Within GGA-PBEsol, rhombohedral Lu₄SrBa₂O₉ [R32] is found to have a volume of the unit cell (hexagonal axes, Z = 3) of 754.7 Å³ and a volume per atom of 15.72 Å³.
tetragonal CrNb₂ [I4/mcm] was studied in HSE06 hybrid DFT, where its volume of the unit cell equals 194.8 Å³, its number of formula units Z equals 4 and its volume per atom equals 16.24 Å³.
hexagonal Ru₃Pd₃GeSi₂ [P6̄] was studied in GGA-PBEsol, where its volume of the unit cell equals 126.3 Å³ and its number of atoms in the cell equals 9.
Within RPBE, δ′-NbN [P63/mmc] is found to have a volume of the unit cell of 44.36 Å³ and a number of atoms in the cell of 4.
Within GGA-PBEsol, tetragonal Pb₃STe₂ [I4/mmm] is found to have a volume of the unit cell of 371.6 Å³ and a number of atoms in the cell of 12.
orthorhombic MoWO₆ [Pmm2] was studied in SevenNet-l3i5 (machine-learned potential), where its volume of the unit cell equals 116.6 Å³ and its number of formula units Z equals 1.
geikielite (MgTiO3) [R-3] was studied in vdW-DF2, where its volume of the unit cell (hexagonal axes, 30 atoms) equals 326.1 Å³ and its volume per atom equals 10.87 Å³.
rhombohedral SnPbSe₂ [R3̄m] was studied in GGA-PBEsol, where its volume of the unit cell (hexagonal axes, Z = 3) equals 328.3 Å³.
triclinic GeMoSe₅ [P1̄] was studied in r2SCAN+rVV10, where its volume of the unit cell (56 atoms) equals 1481 Å³ and its volume per atom equals 26.44 Å³.
YScAu2Si2 [P3m1] was studied in MS-PBEl, where its volume of the unit cell (Z = 1) equals 114.0 Å³.
orthorhombic K₂Se₃ [Cmce] was studied in r2SCAN meta-GGA, where its volume of the unit cell (20 atoms) equals 564.0 Å³.
defect chalcopyrite CdGa2Se4 [I-4] was studied in r2SCAN meta-GGA, where its volume of the unit cell equals 365.5 Å³, its number of atoms in the cell equals 14 and its volume per atom equals 26.11 Å³.